Calculated properties

Compound; Space group; System; Method; Electronic specific heat coefficient [mJ/(mol K²)]
Pd₂Co₃Pt₂Ni; I4̄m2; (100) plane strained biaxially by -1.5%; PBEsol+DMFT; 242.08
Ni₇In₃; C2/m; (100)-oriented surface, film thickness 6.5 Å; PBEsol+DMFT; 64.56
VGeP; I4mm; -; PBEsol+DMFT; 5.070
VRuCoNi; Pmmm; in the VRuCoPt lattice; PBEsol+DMFT; 21.476